First-principles data

compound  space group  system  theory  remark  result
BaLa2Zn3  P4/mmm  -  DFT (PBEsol)  -  density of states within about 0.2 eV of the Fermi energy 0.878 states/eV per atom; isotropic shear modulus μ (Hill approximation) 23.94 GPa; polycrystalline Young's modulus (Hill) 60.21 GPa; C11 62.48 GPa; C12 30.13 GPa; C13 30.58 GPa
non-crystalline Se60Ge26Te14  -  -  r2SCAN with HSE06's shift  a learned potential made the glass; this method failed a lab check: Tauc gap, between like materials  calculated optical band gap Eg from the Tauc plot 1.54 eV
C28H28Br2N2O12  P-1  -  r2SCAN+rVV10 shifted to the HSE06 gap  -  threshold energy for direct absorption of 1 per micrometer 3.16 eV; calculated onset–gap separation (E_onset − E_gap) 0.08 eV; threshold energy for direct absorption of 10 per micrometer 3.16 eV; absorption coefficient at 589 nm from direct transitions 0.00 per μm; ideal PCE at 0.5 μm absorber thickness (direct transitions only) 2.9 %
UTi2O6  C2/m  -  r2SCAN+U shifted to the HSE06 gap  -  refractive index (589 nm, 18° from c) 2.27; refractive index at 589 nm for light polarized along b 2.30; 589 nm refractive index along an indicatrix axis inclined at 47° to a 2.33
Na3Cu4S4  Pbam  -  DFT (r2SCAN)  -  width of the photon-energy range with hyperbolic dispersion 0.82 eV; interband ε2 averaged over 800–2500 nm 3.1
Cr5(PO4)4  P-1  -  r2SCAN+U  -  bulk modulus B 90 GPa
ordered Sb2SSe0.5Te1.5  Cm  two-dimensional crystal, thickness of 2 layers  mTASK  -  hole eff. mass (directional harmonic avg.) 1.109 m_e
Zr2CrSi2  P4/mbm  u: 5.9, j: 0.82, double counting: fixed, bands: r2scan, kelvin: 600  r2SCAN+DMFT at 600 K with U = 5.9 eV, J = 0.82 eV and a fixed double counting  -  magnetic-ion character at the poorer band edge in DMFT, set to 0 if gapless or if a wide band determines the gap 0.00 %
La2IrSi3  Fmmm  -  DFT (r2SCAN)  -  electronic density of states N(EF) with SO coupling 0.32 per eV per atom; spin-orbit-corrected cohesive energy E_coh 5.66 eV atom⁻¹
Pb3InO  Pm-3m  -  LDA+U  -  lowest zone-center optical phonon frequency (negative if imaginary) 39.59 cm^-1
Rb4CrS4  P4_2/nmc  -  r2SCAN+rVV10  -  mean Bader basin volume V_Bader of Rb 29.6 Å³; mean Bader basin volume V_Bader of Cr 10.2 Å³; mean Bader basin volume V_Bader of S 38.4 Å³
BaCa2Te3  P-3m1  -  r2SCAN+rVV10  -  first moment of the normalized barium partial phonon density of states 87 cm^-1; first moment of the normalized calcium partial phonon density of states 153 cm^-1; first moment of the normalized tellurium partial phonon density of states 89 cm^-1